DFT results

Q: What does r2SCAN+rVV10 give for SnAlCuSe4 (#82)?
A: The electron density of states mass is 0.19 m_e, the effective density of conduction states at 300 K is 2.1e+18 per cm³, the distance to the next conduction band is 1.21 eV, the hole mass is 1.0 m_e, the hole density of states mass is 1.4 m_e and the effective density of valence states at 300 K is 4.2e+19 per cm³.

Q: What does r2SCAN give for ScLiRbF5 (#15)?
A: The electron density of states mass is 16 m_e, the effective density of conduction states at 300 K is 1.7e+21 per cm³, the distance to the next conduction band is 0.04 eV, the hole mass is 17 m_e, the hole density of states mass is 24 m_e and the effective density of valence states at 300 K is 2.9e+21 per cm³.

Q: What does r2SCAN+rVV10 give for C18H17BrOTi (#2)?
A: The electron density of states mass is 9.6 m_e, the effective density of conduction states at 300 K is 7.5e+20 per cm³, the distance to the next conduction band is 0.00 eV, the hole mass is 30 m_e, the hole density of states mass is 13 m_e and the effective density of valence states at 300 K is 1.1e+21 per cm³.

Q: What does r2SCAN+rVV10 give for InTlRbCl3 (#12)?
A: The electron density of states mass is 2.0 m_e, the effective density of conduction states at 300 K is 7.3e+19 per cm³, the distance to the next conduction band is 0.30 eV, the hole mass is 0.95 m_e, the hole density of states mass is 1.6 m_e and the effective density of valence states at 300 K is 5.3e+19 per cm³.